M-Ta3LiO8 by r2SCAN → highest phonon frequency 915 cm-1, mean phonon frequency 377 cm-1, Debye temperature of the mean phonon frequency 723 K, widest phonon gap 87 cm-1, zero point energy 70.1 meV/atom, isochoric specific heat at 298 K 0.330 J/(g K)
Al2CuAgTe4 (#121) by r2SCAN and r2SCAN+rVV10 → static dielectric constant 9.9
Mn2Rb3Cl4F3 (#44) by r2SCAN+U → Neel temperature 43 K, mean field temperature 86 K, Curie Weiss temperature -93 K, magnon bandwidth 8.9 meV, fastest magnon speed 5.1 km/s
ZnCaPH (#186) by SevenNet-l3i5 (machine-learned potential) → bulk modulus 63 GPa
RhY2Ge2 (#12) by r2SCAN → elastic constant (C11) 175 GPa, elastic constant (C12) 70.2 GPa, elastic constant (C13) 59.5 GPa, elastic constant (C22) 184 GPa, elastic constant (C23) 69.2 GPa, elastic constant (C33) 166 GPa
monoclinic HfO2, (Si_Hf + Ca_Hf) complex by HSE06 → net spin moment (charge -2) 0 μB
FeMnMo (#91) by r2SCAN → magnetic moment 0.77 μB/atom
SrAu6Si2 (P4/mmm) by r2SCAN → states at Fermi level with spin-orbit coupling 0.27 per eV per atom
SnPtPd2 (#123), (001) biaxial strain, ε = -1.5% by rVV10 → mean Fermi velocity 2.284 10⁵ m/s, energy relative to the unstrained cell 5.082 meV/atom, mean in-plane stress, positive in tension -3.273 GPa
Mn5GeB2 (I4/mcm), double counting: fixed, bands: pbesol, kelvin: 600 by PBEsol+DMFT at 600 K with a fixed double counting → magnetic ions' share of the states at the poorer edge of the gap by DMFT, taken as 0 if there is no gap or a wide band sets it 0.00 %, mean lasting moment of the Mn atoms by DMFT 1.61 μB
ZrMg2N2 (#164) by rSCAN → density of states within about 0.2 eV of the Fermi level 0.237 states/eV per atom
In2Cu2PtIrTi2 (#115) by r2SCAN (remark: metallic, and in good metals electrons carry most of the heat) → bulk over shear modulus 5.16, longitudinal sound speed 4.38 km/s, transverse sound speed 1.72 km/s, mean sound speed 1.95 km/s, Debye temperature 232 K, minimum lattice thermal conductivity 0.69 W/(m K)